- Ni2(SeO3)(SeO4) in Cm: r2SCAN+U+rVV10 layer step in vacuum level 3.07 eV, layer thickness between outermost nuclei 5.42 Å, layer spacing in the crystal 6.95 Å, shortest contact between layers 2.84 Å